Simulation summary

r2SCAN+rVV10 predicts that CrHf3Se8 in R-3m (at a temperature of 300 K) has a median phonon MFP for thermal transport of 81 nm, a thermal-conductivity-weighted median phonon group velocity of 2.1 km/s and a κ-weighted median phonon relaxation time of 32 ps.
r2SCAN predicts that VNiSb2 in Pnma has an average QTAIM charge of V of 0.94 e, an average QTAIM charge of Ni of -0.31 e and an average QTAIM charge of Sb of -0.31 e.
HSE06 gives Cd7STe6 in R3m (-0.5% biaxial strain parallel to (0001)) an out-of-plane strain ε⊥ for the (0001) orientation of 0.395 %.
r2SCAN predicts that Ru2HfSb in P4/mmm has an imaginary part of the dielectric constant due to interband transitions at 0.5 eV of 28, an imaginary part of the dielectric constant due to interband transitions at 0.75 eV of 24, an imaginary part of the dielectric constant due to interband transitions at 1 eV of 14, an imaginary part of the dielectric constant due to interband transitions at 1.25 eV of 15, an imaginary part of the dielectric constant due to interband transitions at 1.5 eV of 13 and an imaginary part of the dielectric constant due to interband transitions at 2 eV of 19.
MACE-MPA-0 (machine-learned potential) predicts that Ba2PI in R-3m has a K0 of 19 GPa.
mBEEF predicts that Sr5CaCd4 in P4/mmm (+2% biaxial strain parallel to (001)) has a mean density of states in a window of roughly ±0.2 eV centred on EF of 0.819 states/eV per atom.
r2SCAN+rVV10 gives Y4Se7 in P-42m a net magnetic moment μ of 0.0 μB per atom.
r2SCAN predicts that Rh2Ga2Ge in P-3m1 has a principal component of the electric field gradient at the germanium site of 14.3 ×10²¹ V/m², a Ge quadrupolar asymmetry parameter ηQ of 0.00, a Ge quadrupolar coupling constant CQ (absolute value) of 67.8 MHz and a position of the highest-frequency peak in the germanium NQR spectrum of 11.3 MHz.
r2SCAN gives CaPO3 in P2_1/c (at a temperature of 600 K) a κL of 2.1 W/m·K, a κ_lat without phonon-isotope scattering of 2.1 W/m·K, a lattice thermal conductivity κL for 100 nm grains of 1.8 W/m·K, a lattice thermal diffusivity of 0.89 mm²/s, a constant-volume heat capacity of 2.37 MJ/(m³ K) and a mode-heat-capacity-weighted average anharmonic linewidth as a percentage of frequency of 5.2.
PET-OMAD-S+D3(BJ) (machine-learned potential) gives β-arsenic tritelluride (+1.6% biaxial strain parallel to (0001)) a minimum optical phonon frequency ω_min at the Γ point (imaginary modes negative) of 63.86 cm-1.
r2SCAN+U predicts that Cs2LiMnO4 in Cmc2_1 has a K/μ of 2.62, a P-wave velocity VP of 3.38 km/s, a shear-wave speed cs of 1.70 km/s, a vm of 1.90 km/s, a θD of 214 K and a lower limit of lattice thermal conductivity of 0.54 W/m·K.
SG4 predicts that Ba6ZrTe3Se5 in Fmm2 has a volume of 38 Å³ per atom.
PBEsol gives Mn2HfTeO8 in Cmmm (no spin) a unit-cell edge length a of 6.500 angstrom, a lattice parameter b of 6.464 angstrom, a length of lattice vector c of 6.174 angstrom, a crystal density of 6.965 g/cm^3 and a mean nearest-neighbour (NN) spacing of 1.936 angstrom.
r2SCAN predicts that Sc8RhAu2 in C2/m has an enthalpy of formation of -0.6 eV atom⁻¹.
HSE06 predicts that TlBr2 in Pnna has a calculated band gap of 2.3 eV.
r2SCAN+rVV10 gives amorphous Ge32As29Se39 (remark: a learned potential made the glass; this method failed its lab check; its conductivities tend to be low) an Allen–Feldman thermal conductivity κAF at room temperature of 0.186 W/m·K and a thermal diffusivity (300 K) of 0.128 mm²/s.
r2SCAN gives Sr3Pt2Sn4 in C2/m a real permittivity ε′ at 633 nm of 0.89 and a dielectric loss factor ε″ at 633 nm wavelength of 13.
r2SCAN+rVV10 gives AlTa3Te6 in Pnma a N(EF) including spin-orbit coupling of 0.49 per eV per atom.
r2SCAN gives Sc3ZrNi4 in R-3m an imaginary part of the dielectric constant due to interband transitions at 3 eV of 13 and an imaginary part of the dielectric constant due to interband transitions at 5 eV of 11.
HSE06 gives CdHgS2 in R3m (-0.75% biaxial strain parallel to (10-10)) a calculated band gap of 1.1 eV.
r2SCAN gives NiAuZn in P21/m an imaginary part of the dielectric constant due to interband transitions at 3 eV of 11 and an imaginary part of the dielectric constant due to interband transitions at 5 eV of 6.9.
r2SCAN gives a random alloy of Mg1.476Mn0.524Si in Fm-3m an average Mg–Si nearest-neighbor distance of 2.71 angstrom and an average Mn–Si nearest-neighbor distance of 2.65 angstrom.
r2SCAN predicts that Sr2ZrGeO6 in Fm-3m has a pressure derivative of the band gap of 18.5 meV/GPa, a calculated slope of Eg versus the natural logarithm of volume of -3.39 eV, a calculated aV (lowest direct gap) of -3.39 eV and a bulk modulus B of 184 GPa.
r2SCANh predicts that Ca4Sn2TeSe5 in C2/m has a calculated band gap of 1.9 eV.